| compound | symmetry | theory | result |
|---|---|---|---|
| CoRh | No. 123 | PET-OMat-S (machine-learned potential) | cell volume 24.63 Å³; number of formula units Z 1 |
| Ta5Pd2N4 | No. 194 | DFT (r2SCAN) | conventional cell volume (22 atoms) 269.1 Å³ |
| AlZn4La6Si | No. 139 | r2SCAN+SOC | unit cell volume (24 atoms) 635.6 Å³; volume per atom 26.48 Å³ |
| IrCo3 | No. 221 | DFT (PBEsol) | unit cell volume (Z = 1) 44.67 Å³ |
| Y3CaSi8 | No. 115 | DFT (r2SCAN) | unit-cell volume (12 atoms) 235.9 Å³ |
| Mg2Y6N | Fm-3m | DFT (r2SCAN) | unit cell volume 967.8 Å³; number of atoms in the cell 36 |
| Ti2W3 | R-3m | SG4 | unit-cell volume (hexagonal axes, 15 atoms) 235.1 Å³ |
| AlErO3 | No. 167 | DFT (PBEsol) | unit cell volume (hexagonal axes, 30 atoms) 299.3 Å³ |
| AlScO3 | No. 161 | rigid-ion Morse (force field) | cell volume (hexagonal axes, Z = 6) 301.2 Å³ |
| Au3Ge4 | No. 12 | DFT (r2SCAN) | unit cell volume (Z = 2) 280.6 Å³; volume per atom 20.04 Å³ |
| HgZnSe2 | R3m | DFT (PBE) | cell volume V (hexagonal axes) 324.3 Å³; number of formula units Z 3; volume per atom 27.03 Å³ |
| Nb8Si | No. 148 | DFT (r2SCAN) | volume of the unit cell (hexagonal axes) 471.7 Å³; number of formula units Z 3 |
| WVB4 | No. 191 | DFT (r2SCAN) | unit cell volume 49.44 Å³; number of atoms in the cell 6 |
| WIrSe5 | No. 1 | r2SCAN+rVV10 | cell volume (Z = 7) 1082 Å³ |
| Mg5TeSe4 | No. 119 | DFT (r2SCAN) | volume of the unit cell 551.6 Å³; number of formula units Z 2; volume per atom 27.58 Å³ |
| Zn3PbSe3Te | No. 160 | PET-OMAD-S (machine-learned potential) | conventional cell volume (hexagonal axes) 650.1 Å³; number of formula units Z 3 |
| In3NP2 | No. 44 | DFT (LDA) | unit cell volume 251.2 Å³; number of atoms in the cell 12 |
| CoNiLaGe2 | No. 119 | DFT (PBEsol) | volume of the conventional unit cell (10 atoms) 168.0 Å³ |
| Cr4NbTi | No. 216 | hybrid DFT (HSE06) | cell volume V (Z = 4) 317.7 Å³ |
| In3PdRh2 | No. 123 | DFT (r2SCAN) | unit cell volume 100.7 Å³; number of atoms in the cell 6 |
| Hf2MnFeRu4 | I4/mmm | DFT (LDA) | volume of the unit cell 227.9 Å³; number of formula units Z 2 |
| Ba2HfZrO6 | P4/mmm | MACE-MPA-0 (machine-learned potential) | unit cell volume 151.4 Å³; number of formula units Z 1 |
| Cu5AgNi2 | No. 25 | EAM (force field) | volume of the conventional unit cell (Z = 1) 100.3 Å³ |
| Be2AgGaSe4 | I-42m | DFT (PBEsol) | unit cell volume 325.5 Å³; number of formula units Z 2 |
| GeO2 | No. 92 | PET-MAD-S 1.6 (machine-learned potential) | unit-cell volume 176.4 Å³; number of atoms in the cell 12 |
| Ga6Ge4O15 | No. 143 | DFT (r2SCAN) | unit-cell volume (25 atoms) 302.8 Å³ |
| MoTe4Br | No. 2 | r2SCAN+D3(BJ) | volume of the unit cell (Z = 2) 364.8 Å³; volume per atom 30.40 Å³ |
| K2PtCl6-type PbRb2Cl6 | - | DFT (PBE) | volume of the unit cell 1179 Å³; number of atoms in the cell 36; volume per atom 32.76 Å³ |
| InCuMg2Se4 | No. 121 | DFT (r2SCAN) | unit cell volume 406.9 Å³; number of atoms in the cell 16 |
| WAlSiON3 | No. 156 | DFT (r2SCAN) | unit cell volume 75.74 Å³; number of atoms in the cell 7 |
| LaPt2Al2B | P4/mmm | DFT (LDA) | cell volume 101.3 Å³; number of atoms in the cell 6 |
| C22H24N4O8 | No. 2 | r2SCAN+rVV10 | unit-cell volume 508.7 Å³; number of formula units Z 1; volume per atom 8.770 Å³ |